| Crystal | Space group | Case | Functional | Result |
|---|---|---|---|---|
| Al2Ni6Y3 | Im-3m | - | first-order quasi-harmonic phonons in HSE06 (with r2SCAN's k-mesh correction) | mean linear thermal expansion at 300 K by HSE06 11.55 10⁻⁶/K; mean linear thermal expansion from 300 to 1000 K by HSE06 12.1 10⁻⁶/K; mean Grüneisen parameter at 300 K by HSE06 1.49; thermal pressure coefficient at 300 K by HSE06 3.63 MPa/K; Reuss bulk modulus at 300 K by HSE06 102.3 GPa; heat capacity at constant pressure at 300 K by HSE06 264 J/(mol K) |
| Rh2KP2 | I4/mmm | - | r2SCAN meta-GGA | energy above hull 0.0 meV/atom; cohesive energy 4.55 eV/atom; states at Fermi level 0.27 per eV per atom; unenhanced Sommerfeld coefficient 3.20 mJ/(mol K²); density 5.09 g/cm³ |
| Co2PtSiGe | Amm2 | at 4 GPa | PBEsol+DMFT | electronic heat capacity coefficient γ 17.550 mJ/(mol K²) |
| Y4ScTe5 | I4/m | - | r2SCAN+rVV10 | energy above hull 48 meV/atom; cohesive energy 4.90 eV/atom; states at Fermi level 0.61 per eV per atom; unenhanced Sommerfeld coefficient 14.3 mJ/(mol K²); density 6.12 g/cm³; formation energy with spin-orbit coupling -1.478 eV/atom |
| Al4FeTi3 | P4/mmm | - | PBEsol+DMFT | electronic heat capacity coefficient γ 20.016 mJ/(mol K²) |
| α-Ni2ThP2 | - | - | r2SCAN meta-GGA | energy above hull 0.0 meV/atom; cohesive energy 5.52 eV/atom; states at Fermi level 0.48 per eV per atom; unenhanced Sommerfeld coefficient 5.70 mJ/(mol K²); density 8.62 g/cm³; formation energy with spin-orbit coupling -1.116 eV/atom |
| FeMn3AsP3 | Pm | - | r2SCAN meta-GGA | energy above hull 64 meV/atom; cohesive energy 3.86 eV/atom; states at Fermi level 0.44 per eV per atom; unenhanced Sommerfeld coefficient 8.32 mJ/(mol K²); density 6.26 g/cm³ |
| PdCo2Ta2 | P4/mbm | - | r2SCAN meta-GGA | energy above hull 57 meV/atom; cohesive energy 6.10 eV/atom; states at Fermi level 0.42 per eV per atom; unenhanced Sommerfeld coefficient 4.90 mJ/(mol K²); density 13.76 g/cm³; formation energy with spin-orbit coupling -0.215 eV/atom |